formula, symmetry, case, functional, remark, result
Hf2NbAl, P4/mmm, "neutral Nb-on-Hf antisite, 32-atom cell", r2SCAN+rVV10, -, electronic density of states near the Fermi level (within about 0.4 eV) 0.869 states/eV per atom
Mg2HfPd9 intermetallic, "P4/mmm, no. 123", "substitutional indium impurity at the magnesium site (InMg), substitution level 1/4", r2SCAN+SOC, -, electronic density of states near the Fermi level (within about 0.4 eV) 0.700 states/eV per atom
Ga6N2P3Sb, "Pm, no. 6", -, OFR2, -, electronic density of states near the Fermi level (within about 0.4 eV) 0.090 states/eV per atom
KFeO3 (potassium iron oxide), "Pm-3m, no. 221", -, LAK, -, electronic density of states near the Fermi level (within about 0.4 eV) 0.381 states/eV per atom; spin polarization around the Fermi energy -56.04 %; highest spin moment of any atom 3.190 μ_B
YPt2Ge2, Cmme, "Pb substituting for Ge (4-fold site), 1 in 12", BEEF-vdW, -, electronic density of states near the Fermi level (within about 0.4 eV) 0.505 states/eV per atom
MoTlO4 (molybdenum thallium oxide), "Cmmm, no. 65", -, rMS-RPBEl, -, electronic density of states near the Fermi level (within about 0.4 eV) 0.111 states/eV per atom; spin polarization around the Fermi energy 78.77 %; highest spin moment of any atom 0.869 μ_B
Fe2Co intermetallic, "P-6m2, no. 187", -, LDA, -, electronic density of states near the Fermi level (within about 0.4 eV) 1.602 states/eV per atom
Fe6PdPt intermetallic, "P4/mmm, no. 123", -, r²SCAN, doubtful: this method may have relaxed the cell to another structure than the given one, electronic density of states near the Fermi level (within about 0.4 eV) 0.772 states/eV per atom; spin polarization around the Fermi energy -69.05 %; highest spin moment of any atom 3.170 μ_B; μ_orb of the most magnetic element 0.053 μ_B; energy relative to the composition-weighted average of Fe3Pt and Fe3Pd in their Pm-3m forms -8.649 meV per atom
Pd8AuGe2 (palladium gold germanide), "C2/m, no. 12", under biaxial strain of -3% in the (001) plane, r²SCAN, -, electronic density of states near the Fermi level (within about 0.4 eV) 0.420 states/eV per atom; strain energy E_s 15.50 meV per atom; average in-plane stress (tensile positive) -4.975 GPa
Ag4Cu intermetallic, "I4/mmm, no. 139", -, HSE06, -, electronic density of states near the Fermi level (within about 0.4 eV) 0.227 states/eV per atom
Mg5Rh4Ga2 intermetallic, "P-1, no. 2", -, HSE06, -, electronic density of states near the Fermi level (within about 0.4 eV) 0.209 states/eV per atom
Li7Mg5Ni4Ag2 intermetallic, "Cm, no. 8", "(001) in-plane biaxial strain of +1%, no out-of-plane cell relaxation", HSE06, -, electronic density of states near the Fermi level (within about 0.4 eV) 0.320 states/eV per atom
Hf2IrPdSi2 (hafnium iridium palladium silicide), "P21/c, no. 14", (2+2) SL, r²SCAN, -, electronic density of states near the Fermi level (within about 0.4 eV) 0.420 states/eV per atom
gersdorffite-P213 (NiAsS), -, "neutral sulfur on the nickel site (SNi), supercell of 24 atoms", HISS, -, electronic density of states near the Fermi level (within about 0.4 eV) 0.320 states/eV per atom
La2Rh3Zn intermetallic, "R-3m, no. 166", -, HSE03, -, electronic density of states near the Fermi level (within about 0.4 eV) 0.386 states/eV per atom
Pd3Se (palladium selenide), "Cmcm, no. 63", -, r2SCAN+SOC, -, electronic density of states near the Fermi level (within about 0.4 eV) 0.520 states/eV per atom